Computed values

| compound | symmetry | system | experiment | theory | remark | me* [m0] |
|---|---|---|---|---|---|---|
| Ba2LaCu2CoO7 | No. 47 | - | - | r2SCAN+U | - | 0.62 |
| YInSeS | P-6m2 | - | - | r2SCAN+rVV10 | - | 0.59 |
| Na6MgO4 | No. 186 | - | - | DFT (r2SCAN) | - | 0.42 |
| CaCdC2O6 | R-3 | on the lattice of CaMgC2O6 | - | DFT (PBEsol) | - | 1.13 |
| Mg7Al22O40 | No. 8 | - | - | DFT (r2SCAN) | - | 0.60 |
| InAl3AsSb3 | Amm2 | - | - | mBJ | - | 0.11 |
| Ag2MnP2S6 | No. 15 | - | - | r2SCAN+rVV10 | - | 0.55 |
| Tl2HfBr6 | No. 12 | - | - | GLLB-SC | doubtful | 1.67 |
| Na2Cu(C5O5)2·6H2O | No. 2 | - | - | r2SCAN+rVV10 | - | 18.00 |
| K2NiF5 | No. 123 | - | - | r2SCAN+U | - | 41.00 |
| C7H4O2ClF | P-1 | - | - | r2SCAN+rVV10 | - | 5.20 |
| Bi8Ti4O21 | No. 5 | - | - | DFT (r2SCAN) | - | 4.50 |
| TaOBr2I | No. 12 | - | - | HSE06+D3(BJ) | doubtful | 3.17 |
| Ge3PO4F3 | No. 1 | - | - | DFT (r2SCAN) | - | 1.35 |
| Cs2PbI4 | No. 12 | - | - | r2SCAN+rVV10 | - | 0.57 |
| Rb3AlCl6 | No. 14 | - | - | r2SCAN+rVV10 | - | 0.45 |
| orthorhombic LaLuO3 | - | under biaxial strain of -2.4% in the (100) plane | - | DFT (PBEsol) | doubtful | 1.78 |
| Cs2BeF4 | No. 62 | - | - | DFT (r2SCAN) | - | 0.47 |
| NaFeNbSe3 | P21/m | - | - | DFT (r2SCAN) | - | 0.70 |
| NaBi2IrO6 | No. 14 | - | - | DFT (r2SCAN) | - | 2.20 |
| CaSnO2 | No. 59 | - | - | WC | - | 0.43 |
| CdZn3S3Te | No. 156 | - | - | hybrid DFT (HSE06) | - | 0.17 |
| rutile SnO2 | - | under biaxial strain of +1.5% in the (100) plane | unstrained SnO2 (P42/mnm): electron mass 0.3 m_e (density-of-states) | hybrid DFT (HSE06) | - | 0.22 |
| B7As3Sb4 | No. 146 | under biaxial strain of -3.6% in the (0001) plane | - | mTASK | - | 0.30 |
| C3H3IN2O3 | No. 11 | - | - | HSE12+SOC | doubtful | 5.99 |
| Rb4Au2AsP | Amm2 | - | - | r2SCAN+rVV10 | - | 0.35 |
| K2Y2USe6 | No. 12 | - | - | r2SCAN+rVV10 | - | 20.00 |
| BaTiS3 | No. 9 | - | - | DFT (r2SCAN) | - | 0.86 |
| Mg6ZnO7 | No. 166 | - | - | DFT (r2SCAN) | - | 0.49 |
| La3CuSnS7 | No. 173 | - | - | DFT (r2SCAN) | - | 1.20 |
| SrMgF4 | No. 14 | - | - | DFT (r2SCAN) | - | 0.55 |
| SiC | No. 156 | under uniaxial strain of +2% in the [1-100] direction, other dimensions fixed | unstrained SiC (alpha, wurtzite, P63mc): electron mass 0.6 m_e (300 K) | DFT (LDA) | - | 0.35 |